Simulation summary

We ran DFT-r2SCAN on AcCuOsO6 (P1) and found that its energy separation to the next valence band of the same spin is 0.01 eV.
We ran HSE06 with spin–orbit coupling on holes in orthorhombic magnesium boride (MgB7) (Imma) and found that its Seebeck coefficient at 300 K and a carrier concentration of 1e+18 cm⁻³ is 633 uV/K, its Seebeck coefficient at 300 K and a carrier concentration of 1e+19 cm⁻³ is 435 uV/K, its Seebeck coefficient at 300 K and a carrier concentration of 1e+20 cm⁻³ is 240 uV/K and its Seebeck coefficient at 300 K and a carrier concentration of 1e+21 cm⁻³ is 70 uV/K.
When monoclinic scandium molybdenum carbide (Sc2MoC3) (C2/m) is calculated with DFT-r2SCAN, the magnetic moment is 0.0 μB/atom.
We ran r2SCAN+rVV10 on monoclinic rubidium promethium erbium sulfide (Rb3Pm2ErS6) (C2/m) (remark: 4f levels left out) and found that its calculated bandgap energy is 2.5 eV.
We ran r2SCAN with spin–orbit coupling on rhombohedral lutetium bismuth cadmium oxide (LuBiCd2O6) (R-3) and found that its SOC-induced valence-band spin splitting is 0.00 meV, its VB spin-splitting coefficient α is 0.00 eV Å, its conduction-band spin splitting is 0.00 meV and its conduction-band spin-splitting coefficient α is 0.00 eV Å.
We ran DFT-r2SCAN on tetragonal LiSr2Nd6Al3O16 (P4/mmm) (remark: 4f levels left out) and found that its calculated bandgap energy is 3.0 eV.
We ran DFT-r2SCAN on the (401) surface of monoclinic strontium calcium nitride (SrCa2N2) (C2/m) (remark: may be polar) and found that its surface energy is 0.9 J m⁻².
We ran DFT-r2SCAN on the (112) surface of tetragonal strontium manganese bismuth oxide (Sr2Mn3Bi2O2) (I4/mmm) (terminated by 3 Mn over Sr) and found that its electron work function is 4.0 eV.
We ran DFT-r2SCAN on monoclinic hafnium cobalt germanide (Hf2CoGe2) (C2/m) and found that its mean atomic volume is 16 Å3/atom.
When monoclinic strontium iridium germanide (Sr2Ir2Ge) (C2/c) is calculated with DFT-r2SCAN, the N(EF) with SOC is 0.19 per eV per atom.
When trirutile Li2TiF6 is calculated with SOGGA, the direction-averaged optical dielectric constant is 2.497, the isotropically averaged refractive index n(λ → ∞) is 1.580 and the refractive index difference ne − no is 0.022.
When orthorhombic Sr2PN3 (Cmcm) is calculated with DFT-r2SCAN, the mean atomic volume is 15 Å3/atom.
When monoclinic Ni2Zn intermetallic (C2/m) is calculated with DFT-r2SCAN, the DOS at the Fermi level is 0.65 per eV per atom.
We ran r2SCAN+rVV10 on a self-trapped electron in triclinic Sb2S3 (P-1) (remark: no self-trapped carrier was found) and found that its self-trapping energy is 0.00 eV.
We ran DFT-PBEsol on tetragonal Si3CGe2 (I-4m2) (-3.6% uniaxial strain along [110]) and found that its mean atomic volume is 17 Å3/atom.
We ran r2SCAN with HSE06 band edges on the crystalline Ir3Tc/a-ZrO2 interface (remark: a learned potential made the glass; doubtful) and found that its Schottky barrier Φp is 3.213 eV.